We ran LDA on PbSnS2 (space group Amm2) and found that its cell volume V is 186.2 Å³ and its number of formula units Z is 2.